Calculated properties

| Formula | Symmetry | System | Theory | Remark | Result | measured |
|---|---|---|---|---|---|---|
| Al₂BiSb (211) | P-4m2 | - | r2SCAN+rVV10 | - | surface energy 0.8 J/m² | - |
| Ag₂CdS₂Se₂Si | Fmm2 | - | DFT (r2SCAN) | - | largest Pockels coefficient 3.17 pm/V; largest n3r 50.8 pm/V; largest n3r over the permittivity along the field 5.33 pm/V | - |
| HfN₆Zr₅ | P-6m2 | - | DFT-PBEsol | - | volume 12 Å³ per atom | - |
| Bi₂K₃O₉Pa | P-3m1 | - | DFT (r2SCAN) | - | hole mass (in the ab plane) 2.6 m_e; hole mass (along c) 5.6 m_e | - |
| AlCrRuTi | F-43m | - | hybrid DFT (HSE06) | - | calculated band gap 0.7 eV | - |
| AlFeMn₂ | P4/mmm | - | DFT-PBEsol | - | density of states within about 0.4 eV of the Fermi level 0.925 states/eV per atom; spin polarisation near the Fermi level 9.77 %; shear modulus (Hill average) 99.48 GPa; Young's modulus (Hill average) 253.8 GPa; elastic constant C11 358.9 GPa; elastic constant C12 62.44 GPa | - |
| Cu2CdGeTeS3 | Cm | neutral Cu vacancy | DFT (r2SCAN) | - | change of the net moment by a vacancy 0.00 μB | - |
| HfMn₄W | F-43m | uniaxial [111] strain of +1.5% | PET-OMAD-S (machine-learned potential) | - | energy relative to the unstrained cell 1.473 meV/atom; uniaxial stress, positive in tension 2.392 GPa | - |
| Fe₂Sc₃Si₃ | Cmcm | - | DFT (r2SCAN) | - | volume 16 Å³ per atom | - |
| benitoite-type BaO₉Si₄ | - | O 1s level, reference: IrO2, in space group 136 | DFT (r2SCAN) | - | binding energy from the valence band top 529.66 eV; binding energy shift -0.34 eV; initial state part of the shift -3.30 eV; screening part of the shift 2.96 eV | - |
| Cr₅Ga | Cmmm | - | DFT (r2SCAN) | - | net moment 0.0 μB per atom | - |
| B₄ScW | Cmmm | - | DFT (r2SCAN) | - | net moment 0.0 μB per atom | - |
| Ba₅SSe₄ | Immm | hole carriers | r2SCAN + SOC | - | highest power factor over relaxation time (with a coefficient of at least 100 microvolt per K, 300 K) 11 ×10¹⁰ W/(m K² s) | - |
| Cl₆MgRu | P-31m | - | r2SCAN+rVV10 | - | distance to the next valence band of its spin 0.52 eV | - |
| BiGd₃O₇ | Cmcm | - | DFT (r2SCAN) | - | Curie Weiss temperature -15 K | - |
| CdInSbTe | R3m | absolute temperature 600 K | r2SCAN+rVV10 | - | lattice thermal conductivity (a) 2.3 W/(m K); lattice thermal conductivity (b) 2.3 W/(m K); lattice thermal conductivity (c) 2.2 W/(m K) | - |
| B₄CaH₂₀N₂ | Aea2 | - | r2SCAN + SOC | - | r2SCAN gap with the coupling 6.14 eV | - |
| MnO₆PtSn | P4₂nm | - | r2SCAN+U | - | bulk over shear modulus 2.93; longitudinal sound speed 6.47 km/s; transverse sound speed 3.14 km/s; mean sound speed 3.53 km/s; Debye temperature 475 K; minimum lattice thermal conductivity 1.5 W/(m K) | - |
| Cr3C2 | Pnma | - | OFR2 | - | lattice constant a 5.453 Å; lattice constant b 2.781 Å; lattice constant c 11.377 Å | a = 5.53 Å (oP20, on the paper's own axes) |
| CaO₈Se₂Tl₂ | R-3m | at the lattice parameters of SrTl₂Se₂O₈ | DFT (r2SCAN) | - | hole mass (harmonic mean over directions) 1.917 m_e | - |
| TaRuAl | Cmcm | - | r2SCAN+SOC | - | volume 16 Å³ per atom | - |
| Ba₁₂Pd₆Rh | R-3 | - | DFT (r2SCAN) | - | mean Bader basin volume (Ba) 36.2 Å³; mean Bader basin volume (Rh) 42.6 Å³; mean Bader basin volume (Pd) 47.3 Å³ | - |
| SSn | Ama2 | temperature: 600, bands: hse06, carriers: holes, doping: 19 | perturbation theory (r2SCAN) | - | electronic permittivity, as AMSET was given it 14.0 | - |
| P₂S₈Zn₃ | P-4n2 | zinc vacancy, Wyckoff position 2a (0, 0, 0) | r2SCAN with HSE06 band edges | further charges may be stable | transition level above valence band (-1/-2) 1.06 eV; transition level below conduction band (-1/-2) 2.39 eV | - |